Simulation summary

According to r2SCAN+D4, from the optical spectrum, Sb5 Te4 (P-3m1) has a Drude plasma frequency of 3.95 eV.